Sc2Ir5AlB2 in P4/mbm by r2SCAN => mean Bader charge (Sc) 1.67 e, mean Bader charge (Ir) -1.14 e, mean Bader charge (Al) 2.18 e, mean Bader charge (B) 0.08 e
ZrFe3 in R-3m by r2SCAN => mean Bader charge (Zr) 1.44 e, mean Bader charge (Fe) -0.48 e
monoclinic Na2Pb3HfS6 in C2/m by r2SCAN => mean Bader charge (Na) 0.86 e, mean Bader charge (Pb) 1.07 e, mean Bader charge (Hf) 2.26 e, mean Bader charge (S) -1.20 e
monoclinic Sr6CaY2Cu6Ga3O21 in Cc by r2SCAN => mean Bader charge (Sr) 1.61 e, mean Bader charge (Ca) 1.58 e, mean Bader charge (Y) 2.23 e, mean Bader charge (Cu) 1.11 e, mean Bader charge (Ga) 1.84 e, mean Bader charge (O) -1.33 e